DFT results

formula	space group	method	remark	result
LuCuO3	Pbcm	PBEsol	-	volume of the unit cell (Z = 4) 230.3 Å³; volume per atom 11.51 Å³
hexagonal MoTiS4	P-6m2	PBE+D3(BJ)	-	unit-cell volume 106.3 Å³; number of formula units Z 1
Ba3Ti2SnO9	Amm2	rigid-ion Morse (force field)	doubtful	volume of the conventional unit cell (Z = 2) 396.6 Å³
MgZnGe2As4	I-4	HSEsol	-	volume of the conventional unit cell 370.2 Å³; number of atoms in the cell 16
B1 lanthanum monotelluride	-	PBEsol	-	cell volume (8 atoms) 260.8 Å³
orthorhombic Cu3Y3Cd2Mg	Amm2	LDA	-	volume of the unit cell (18 atoms) 351.7 Å³
zinc-blende FeN	F-43m	LDA	-	volume of the conventional unit cell (8 atoms) 71.86 Å³
monoclinic Ca5Si2N6	C2/m	r2SCAN	-	unit cell volume (52 atoms) 734.8 Å³
monoclinic Ru2SrTe5	P21/c	r2SCAN+rVV10	-	unit cell volume 858.2 Å³; number of formula units Z 4
monoclinic Ir2B3	C2/m	PET-MAD-S 1.6 (machine-learned potential)	-	unit-cell volume (20 atoms) 202.4 Å³; volume per atom 10.12 Å³
YZnNiSn2	I-4m2	HSE06	-	unit cell volume 205.4 Å³; number of atoms in the cell 10
cubic Laves phase Rh2Sm	-	HSE06+D3	-	unit-cell volume (Z = 8) 407.3 Å³; volume per atom 16.97 Å³
MgAs4	P41212	r2SCAN+rVV10	-	conventional cell volume (Z = 4) 460.2 Å³
orthorhombic TaPb2ScO6	Amm2	PET-OMat-S (machine-learned potential)	-	unit-cell volume (20 atoms) 284.4 Å³
hexagonal In3Al	P63/mmc	PBEsol	-	unit cell volume 188.6 Å³; number of atoms in the cell 8; volume per atom 23.58 Å³
orthorhombic SnSi9	Imm2	GFN1-xTB (tight binding)	-	unit-cell volume 454.9 Å³; number of formula units Z 2; volume per atom 22.74 Å³
monoclinic V2Sc2C3	C2/m	r2SCAN	-	cell volume V (14 atoms) 171.8 Å³; volume per atom 12.27 Å³
PtTeSe	P3m1	optB88-vdW	-	cell volume V 72.54 Å³; number of atoms in the cell 3
trigonal Cu5Ag4Co	P3m1	PET-OMat-S (machine-learned potential)	-	unit-cell volume 143.0 Å³; number of atoms in the cell 10; volume per atom 14.30 Å³
TiTa2AlC2	P63/mmc	PET-MAD-S 1.6 (machine-learned potential)	-	volume of the unit cell 155.2 Å³; number of formula units Z 2
rhombohedral MoSiC2	R3m	PET-OMAD-S (machine-learned potential)	-	unit cell volume (hexagonal axes) 137.2 Å³; number of atoms in the cell 12; volume per atom 11.43 Å³
monoclinic AlGaPBi	Cc	HSE06	-	volume of the unit cell (Z = 4) 407.0 Å³
cubic Ta3Ti5N8	Im-3m	r2SCAN	-	volume of the conventional unit cell (64 atoms) 636.8 Å³
monoclinic V2NbTaO10	Pm	r2SCAN	-	unit cell volume 182.2 Å³; number of formula units Z 1
orthorhombic MnGeO4	Cmmm	MACE-MPA-0 (machine-learned potential)	-	unit cell volume (12 atoms) 115.9 Å³
orthorhombic AcTe3	Cmcm	vdW-DF-cx	-	volume of the conventional unit cell 533.6 Å³; number of formula units Z 4
tetragonal In4CuPd	I422	PET-OMat-S (machine-learned potential)	-	unit cell volume 247.0 Å³; number of formula units Z 2; volume per atom 20.59 Å³
trigonal B2Al4P5As	P3m1	LDA	-	volume of the unit cell (12 atoms) 210.5 Å³; volume per atom 17.54 Å³
rhombohedral CdMgS2	R3m	MACE-MPA-0 (machine-learned potential)	-	unit cell volume (hexagonal axes) 296.5 Å³; number of formula units Z 3
Ba3GeS5	Pnma	HSE06	-	volume of the unit cell (Z = 4) 1006 Å³
KMnPdBr5	P21/m	r2SCAN+U+rVV10	-	unit cell volume (Z = 2) 471.8 Å³
tetragonal InB3As2Sb2	P-4m2	PET-MAD-S 1.6 (machine-learned potential)	-	conventional cell volume 152.7 Å³; number of formula units Z 1